Calculated properties

compound & symmetry & method & unit cell volume (54 atoms) [Å³] & volume per atom [Å³] \\
\hline
TeSO & P1, triclinic & r²SCAN+rVV10 & 1195 & 22.13 \\